Computed values

r2SCAN+rVV10 predicts that Cmc21 MoP2(111) on P21/c As2S3(010) (remark: this method failed a lab check: work of separation) has a work of interfacial separation of 0.76 J/m2.
r2SCAN+D3(BJ) predicts that C10H6N2O4 in P-1 (at 3 GPa) has a calculated minimum direct energy gap of 2.027 eV.
r²SCAN gives the (010) face of Rb2KAg9Au6 in Pnma a specific surface energy of 0.69 J/m2.
r2SCAN+rVV10 predicts that YMgSc4Se8 in R3m has an unscreened Drude plasma frequency ħω_p of 1.85 eV, a lowest-energy plasmon of 17.29 eV, a solar absorptivity of the opaque material of 79 %, a visible transmittance T_vis at a film thickness of 10 nm of 85 %, a hyperbolic spectral bandwidth Δ(ħω) of 0.00 eV and an avg. Im ε_inter for λ from 800 to 2500 nm of 1.3.
r²SCAN gives Sc2FeAl4Si2 in I4/mmm a magnetic moment per atom of 0.00 μB/atom.
r²SCAN gives Cs2Ac2Ti3O10 in I4/mmm a convex hull distance ΔE_hull of 0.0 meV atom⁻¹, an E_coh per atom of 6.28 eV per atom, a D_calc of 6.69 g cm⁻³ and a formation enthalpy with spin-orbit coupling of -3.289 eV per atom.
r²SCAN predicts that TaZnGa2 in I-4m2 has an unsigned quadrupole coupling constant (QCC) of Zn of 8.31 MHz and a Zn NQR frequency ν_NQR (highest line) of 2.49 MHz.
r2SCAN+rVV10 predicts that TeSe2 in R-3m has a monolayer IP of 5.73 eV, an E_vac − E_CBM (monolayer) of 5.06 eV, a geometric thickness of one layer (without vdW radii) of 3.32 Å, a strain ε of the layer when freed from the bulk of 0.2 %, an interlayer spacing in the crystal of 6.90 Å and a d_min (interlayer, atom to atom) of 3.56 Å.
EV93 gives Cu2NbVO6 in R3 (-4.5% uniaxial strain along [0001], other dimensions held) a calculated energy band gap of 0.74 eV.
r²SCAN gives NaPuF4 in P4/mmm a calculated direct gap E_g^dir of 0.80 eV.
mBEEF predicts that MoWPt4 in Pmmn has a calculated energy band gap of 0.00 eV.
HSE06 gives SrInSn in P6_3mc (in the SrHgSn lattice) a calculated energy band gap of 0.00 eV.
r²SCAN gives Pt5Si in C2/m a principal EFG component V_zz at the Si site of 4.68 ×10²¹ V/m² and a silicon electric field gradient (EFG) asymmetry parameter of 0.80.
revPBE gives layered lithium cobalt dioxide an elastic tensor component C33 of 208 GPa, an elastic tensor component C44 of 47.1 GPa and an elastic tensor component C66 of 118 GPa.
r²SCAN gives Sr2Pd6BP in R-3m a bulk resistivity times mean free path along the axis where the product is largest of 26.1 ×10⁻¹⁶ Ω m².
r2SCAN+rVV10 predicts that Gd5Sb3 in P6_3/mcm has a principal EFG component V_zz at the Sb site of 6.51 ×10²¹ V/m², an antimony electric field gradient (EFG) asymmetry parameter of 0.33, an unsigned quadrupole coupling constant (QCC) of Sb of 85.5 MHz and a Sb NQR frequency ν_NQR (highest line) of 25.1 MHz.
r2SCAN with HSE06 band edges predicts that an interstitial H atom in insoluble anhydrite (anhydrous calcium sulfate) has an E_ZPL (electron capture, initial charge 0) of 4.29 eV, a relaxation energy for electron capture in charge state 0 of 2.23 eV, a mean phonon energy ħω for electron capture at q = 0 of 86 meV, a lower bound on the Huang–Rhys factor S for electron capture in charge state 0 of 26.0, a classical CC-diagram barrier to nonradiative electron trapping by a defect of charge 0 of 0.48 eV and an emission peak energy for radiative electron capture in charge state 0 of 2.06 eV.
r2SCAN+rVV10 gives C10H7ClN4 in P-1 an electron band mass of 4.90 m_e.
r2SCAN+rVV10 predicts that C14H19NO4 in P-1 has a formation energy from the elements of -0.18 eV per atom.
RPA+ on r2SCAN's orbitals gives O vacancy migration in BeO (beryllium monoxide) (wurtzite, q=+2) (remark: not checked against measurements) a migration barrier for the second-shortest hop (2.69 Å) of 2.50 eV.
r²SCAN predicts that NbRh5In4 in P4/mmm has a number of 4d electrons per niobium atom in filled states of 4.0, a Nb 4d-band center vs. E_F (occupied states) of -2.81 eV, a number of 4d electrons per rhodium atom in filled states of 8.4, a Rh 4d-band center vs. E_F (occupied states) of -2.60 eV, a number of 5s electrons per indium atom in filled states of 1.0 and an In 5s-band center vs. E_F (occupied states) of -6.93 eV.
DD-RSH-CAM gives a missing O atom in KErO2 in R-3m (remark: further charges may be stable; 4f levels left out) a double donor level (+2/+1) above E_v of 3.77 eV, a double donor level (+2/+1) below E_c of 3.57 eV, a donor level (+1/0) above E_v of 5.36 eV and a donor level (+1/0) below E_c of 1.98 eV.
HSE06 gives orthorhombic lanthanum indium oxide in Pnma a calculated energy band gap of 4.27 eV.
HSE06 gives KBe2NpBr8 in R-3 a calculated direct gap E_g^dir of 3.78 eV.
r2SCAN+rVV10 predicts that Ca2As in I4/mmm has a K_0 of 42 GPa.
r²SCAN gives Rb2TiW3O12 in C2 a principal EFG component V_zz at the Rb site of -1.52 ×10²¹ V/m², a rubidium electric field gradient (EFG) asymmetry parameter of 0.78, an unsigned quadrupole coupling constant (QCC) of Rb of 4.92 MHz, a Rb NQR frequency ν_NQR (highest line) of 2.70 MHz, a principal EFG component V_zz at the Ti site of -1.03 ×10²¹ V/m² and a titanium electric field gradient (EFG) asymmetry parameter of 0.50.
r2SCAN+rVV10 predicts that C8H8O in P21/c has a convex hull distance ΔE_hull of 159 meV atom⁻¹, an E_coh per atom of 5.04 eV per atom and a D_calc of 1.30 g cm⁻³.
SCAN+rVV10 predicts that Al2B3N5 in I-4m2 has a calculated minimum direct energy gap of 3.808 eV.
r²SCAN predicts that RbNa2BO3 in Pmmn (at 300 kelvin) has an upper cut-off frequency enclosing 50% of the integrated spectral thermal conductivity κ(ω) for 100 nm grains of 70 cm^-1 and an upper cut-off frequency enclosing 90% of the integrated spectral thermal conductivity κ(ω) for 100 nm grains of 214 cm^-1.
r²SCAN predicts that the (001) face of Ag4Zn2Ga5 in C2/m (film thickness 6.3 Å) has a specific surface energy of 0.83 J/m2.
HSE06 predicts that Br replacing O in non-crystalline hafnium-silicon-nitrogen-oxygen (18.2 at.% Hf, 18.2 at.% Si, 18.2 at.% N and 45.5 at.% O) (averaged over sites) (remark: this method failed its lab check in oxides; a learned potential made the glass; the carrier often lies away from the defect) has a donor level (+1/0) above E_v of 3.22 eV, a donor level (+1/0) below E_c of 1.17 eV, an acceptor level (0/-1) above E_v of 3.29 eV, an acceptor level (0/-1) below E_c of 1.10 eV, a transition level (+1/-1) above E_v of 3.25 eV and a transition level (+1/-1) below E_c of 1.13 eV.
r2SCAN+U predicts that MnZrO3 in R-3 has a convex hull distance ΔE_hull of 40 meV atom⁻¹ and a D_calc of 5.23 g cm⁻³.